First-principles data

## RbKTeO3 [P-3]
r²SCAN with spin–orbit coupling results
valence-band spin-splitting energy: 0.00 meV
k-linear spin-splitting coefficient of the valence band: 0.00 eV Å
spin splitting of the conduction band: 0.00 meV
linear spin-splitting coefficient of the conduction band: 0.00 eV Å

## LiPrO₂ [P2₁/c, #14], (010) facet, t_film = 6.0 Å
PBEsol+SOC results
theoretical energy gap: 0.00 eV

## HfSiO₄ (100) (I4₁/amd)/Si (111) (Fd3̄m) interface
r²SCAN+rVV10 with HSE06 band edges results
valence band discontinuity ΔEv (positive if higher in HfSiO₄): -5.05 eV
conduction band discontinuity ΔEc (positive if higher in HfSiO₄): 1.13 eV

## CaAgAu [Imm2, #44]
r2SCAN meta-GGA results
silver 4d occupation number per atom: 9.9
centroid of the occupied Ag 4d PDOS (EF = 0): -4.99 eV
gold 5d occupation number per atom: 9.8
centroid of the occupied Au 5d PDOS (EF = 0): -4.54 eV

## CaCo₃(P₂O₇)₂ [P2₁/c, #14]
r²SCAN+U results
remark: without LO-TO splitting
ω_max(Γ): 1211 cm^-1

## Zr5CrSb2 [I4/mcm]
r2SCAN meta-GGA results
mean atomic volume: 21.6 Å³ per atom

## α-Ga2O3 [R-3c]
r²SCAN with spin–orbit coupling results
valence-band spin-splitting energy: 0.00 meV
k-linear spin-splitting coefficient of the valence band: 0.00 eV Å
spin splitting of the conduction band: 0.00 meV
linear spin-splitting coefficient of the conduction band: 0.00 eV Å

## bismuth tungstate [Pca2₁, #29], r2SCAN-optimized structure
HSE06 hybrid DFT results
theoretical energy gap: 3.37 eV

## SrCaZnSbAs [Cmc2₁, #36]
r²SCAN+rVV10 results
B/G: 1.74
compressional wave velocity: 4.17 km/s
transverse speed of sound: 2.38 km/s
average elastic wave velocity vm: 2.64 km/s
θD: 260 K
minimum lattice thermal conductivity κ_min: 0.54 W/(m·K)

## CsRb₂AsO₄ [I4̄2m, #121]
r2SCAN meta-GGA results
mean atomic volume: 22.1 Å³ per atom

## glassy Nb-Ta-Ti-Te-O (cation ratio Nb:Ta:Ti:Te = 35:24:16:25)
r²SCAN+rVV10 results
remark: a learned potential made the glass; this method failed its lab check; its conductivities tend to be low
thermal conductivity (Allen-Feldman, 300 K): 0.662 W/(m·K)
thermal diffusivity (300 K): 0.305 mm²/s

## CsRbNbCl₆ [P3̄1c, #163]
r²SCAN+rVV10 results
Bader volume averaged over Cs sites: 38.4 Å³
Bader volume averaged over Rb sites: 29.4 Å³
Bader volume averaged over Nb sites: 12.1 Å³
Bader volume averaged over Cl sites: 34.2 Å³